DFT results

R-3m RbLuSe2(10-14) on R-3 MgPdF6(11-20)
functional: r2SCAN+rVV10
W_sep: 2.00 J/m^2
d_min (film–substrate): 2.01 Å
dipole-induced potential shift at the interface: -3.16 eV

As50Se34Te16 glass
functional: r2SCAN
remark: a learned potential made the glass
εs: 13.119

Li2HgIn2S5 [Cm, No. 8], (20-1) surface
functional: r2SCAN
remark: may be polar
surface formation energy: 0.48 J/m^2

CaHgGe [Pnma, No. 62]
functional: r2SCAN+rVV10
density: 7.61 g cm⁻³
E_hull (compound itself excluded from the hull): 36 meV per atom
E_coh: 2.87 eV/atom
D(EF): 0.19 per eV per atom